DFT (r2SCAN) predicts that Co2S2Sc7 (space group Imm2, #44) has a density of states at the Fermi level of 0.58 per eV per atom.